Simulation summary

ZnP2S6 (space group C2/c), In on Zn's site, in the growth that favours it most
functional: r2SCAN with HSE06 band edges
remark: further charges may be stable
formation energy (charge +1, Fermi level at VBM): -0.72 eV
formation energy (charge 0, Fermi level at VBM): 1.22 eV
formation energy (charge -1, Fermi level at VBM): 2.97 eV
formation energy (charge -2, Fermi level at VBM): 5.30 eV
formation energy (charge -3, Fermi level at VBM): 7.19 eV

wurtzstannite copper zinc tin sulfide, $\mathrm{N_{S}}$, site 2a at 0 0.67 0.38, in the growth that favours it most
functional: r2SCAN with HSE06 band edges
remark: further charges may be stable
formation energy (charge 0, Fermi level at VBM): 2.77 eV
formation energy (charge -1, Fermi level at VBM): 3.23 eV

alpha-dibismuth trimolybdenum dodecaoxide, $\mathrm{Bi_{Mo}}$, site 4e at 0.04 0.61 0.42, in the growth that favours it most
functional: r2SCAN with HSE06 band edges
formation energy (charge +2, Fermi level at VBM): 3.47 eV
formation energy (charge 0, Fermi level at VBM): 4.33 eV
formation energy (charge -1, Fermi level at VBM): 5.22 eV

O$_{6}$PbTi$_{2}$ (space group C2/m), $\mathrm{Ti_{i}}$, in equilibrium with the phases into which the crystal would decompose
functional: r2SCAN with HSE06 band edges
remark: further charges may be stable
formation energy (charge +4, Fermi level at VBM): -4.84 eV
formation energy (charge 0, Fermi level at VBM): 3.77 eV